DFT results

Compound, Symmetry, Case, Method, Result
RuB, P63/mmc, -, r²SCAN, lowest q = 0 optical phonon frequency ν_opt (minus sign if imaginary) 201.0 1/cm
CrWN, P4/nmm, -, PBEsol, lowest q = 0 optical phonon frequency ν_opt (minus sign if imaginary) 89.24 1/cm
Heusler Co2MnGe, -, +0.8% uniaxial strain along [111], PBEsol, lowest q = 0 optical phonon frequency ν_opt (minus sign if imaginary) 215.9 1/cm
SnRhTiLi, F-43m, -, PET-OMAD-S+D3(BJ) (machine-learned potential), lowest q = 0 optical phonon frequency ν_opt (minus sign if imaginary) 198.0 1/cm
ZrMgF6, Fm-3m, -, SOGGA, lowest q = 0 optical phonon frequency ν_opt (minus sign if imaginary) 25.26 1/cm; average ε∞ 2.027; direction-averaged n(0) 1.424; birefringence (ne − no) 0.000
Rb2Ca2SbBi, P4mm, +1.5% uniaxial strain along [100], PBEsol, lowest q = 0 optical phonon frequency ν_opt (minus sign if imaginary) 41.77 1/cm
Au2SrBa4S7O, Cm, "+3% biaxial strain in the (100) plane, other dimensions held", HSE06, lowest q = 0 optical phonon frequency ν_opt (minus sign if imaginary) 39.23 1/cm
ordered AlAs0.4P0.6, R3m, +0.75% biaxial strain in the (0001) plane, PBEsol, lowest q = 0 optical phonon frequency ν_opt (minus sign if imaginary) 58.70 1/cm; average ε∞ 8.792; direction-averaged n(0) 2.965; birefringence (ne − no) -0.015
K2NiF4-type MgRb2F4, -, "+3% uniaxial strain along [100], other dimensions held", r²SCAN, lowest q = 0 optical phonon frequency ν_opt (minus sign if imaginary) 80.02 1/cm
Cs3TeO4F, P-43m, -, r2SCAN+D4, lowest q = 0 optical phonon frequency ν_opt (minus sign if imaginary) 18.25 1/cm; average ε∞ 2.476; direction-averaged n(0) 1.573; birefringence (ne − no) 0.000
In2AuZr, P4/mmm, -, HSE06, lowest q = 0 optical phonon frequency ν_opt (minus sign if imaginary) 57.14 1/cm
Ca2CuZn, R3m, -, rVV10, lowest q = 0 optical phonon frequency ν_opt (minus sign if imaginary) 96.54 1/cm
L12 Al3Ti, Pm-3m, +3% shear strain between [110] and [001], EAM (force field), lowest q = 0 optical phonon frequency ν_opt (minus sign if imaginary) 226.4 1/cm
K2V2Br5Cl, Amm2, on the lattice of Rb2V2Br5Cl, PET-OMat-S (machine-learned potential), lowest q = 0 optical phonon frequency ν_opt (minus sign if imaginary) -34.20 1/cm
ordered In0.25Ga0.75As, Pmm2, +0.5% biaxial strain in the (010) plane, GFN1-xTB (tight binding), lowest q = 0 optical phonon frequency ν_opt (minus sign if imaginary) 38.45 1/cm
PdFe4Zr, F-43m, -, r²SCAN, lowest q = 0 optical phonon frequency ν_opt (minus sign if imaginary) 121.0 1/cm
V3NbCN3, P3m1, -, PET-OMat-S (machine-learned potential), lowest q = 0 optical phonon frequency ν_opt (minus sign if imaginary) 144.6 1/cm
Al3MoRu2, P4/mmm, -, GAM, lowest q = 0 optical phonon frequency ν_opt (minus sign if imaginary) 136.2 1/cm
Zr2AuB2, Cmmm, -, PET-MAD-S 1.6 (machine-learned potential), lowest q = 0 optical phonon frequency ν_opt (minus sign if imaginary) 88.47 1/cm
Li2KSb, R3m, -, PET-OMat-S (machine-learned potential), lowest q = 0 optical phonon frequency ν_opt (minus sign if imaginary) 54.50 1/cm
layered NbLiO2, -, -2% biaxial strain in the (10-10) plane, SOGGA, lowest q = 0 optical phonon frequency ν_opt (minus sign if imaginary) 81.07 1/cm; average ε∞ 8.627; direction-averaged n(0) 2.937
Cs2H2FI3, Fmm2, -, optB88-vdW, lowest q = 0 optical phonon frequency ν_opt (minus sign if imaginary) -38.79 1/cm
Zr2N2Se, P63/mmc, at 4 GPa, PBEsol, lowest q = 0 optical phonon frequency ν_opt (minus sign if imaginary) 79.39 1/cm
AlAgSiS4, I-4, +1% biaxial strain in the (001) plane, PBEsol, lowest q = 0 optical phonon frequency ν_opt (minus sign if imaginary) 64.07 1/cm; average ε∞ 5.698; direction-averaged n(0) 2.387; birefringence (ne − no) -0.017
AlCu3S4, I-42m, +2.25% uniaxial strain along [001], PBEsol, lowest q = 0 optical phonon frequency ν_opt (minus sign if imaginary) 94.62 1/cm
PdBaGe3, I4mm, at 1 GPa, PBEsol, lowest q = 0 optical phonon frequency ν_opt (minus sign if imaginary) 99.91 1/cm
SnPbSSe, R3m, at 1.5 GPa, PBEsol, lowest q = 0 optical phonon frequency ν_opt (minus sign if imaginary) 60.53 1/cm
Zn2Cd4Se2Te3S, P1, +1% biaxial strain in the (100) plane, HSE06, lowest q = 0 optical phonon frequency ν_opt (minus sign if imaginary) 37.86 1/cm
AlPd7, Fm-3m, -, PET-OMat-S (machine-learned potential), lowest q = 0 optical phonon frequency ν_opt (minus sign if imaginary) 45.03 1/cm
Cd2K2OSe2, C2/m, +1.5% biaxial strain in the (010) plane, SevenNet-0 (machine-learned potential), lowest q = 0 optical phonon frequency ν_opt (minus sign if imaginary) 57.31 1/cm
In2RuLi, Fm-3m, -, vdW-DF, lowest q = 0 optical phonon frequency ν_opt (minus sign if imaginary) 126.6 1/cm
ordered Mg0.8Cd0.2Se, R3m, -, PBEsol, "lowest q = 0 optical phonon frequency ν_opt (minus sign if imaginary) 28.58 1/cm; average ε∞ 5.217; average κL at 300 K 6.988 W m⁻¹ K⁻¹; lattice thermal conductivity κ⊥ (normal to c) at 300 K 8.554 W m⁻¹ K⁻¹; isotopically pure lattice thermal conductivity κ_pure at 300 K, averaged over x, y and z 7.313 W m⁻¹ K⁻¹; direction-averaged n(0) 2.284"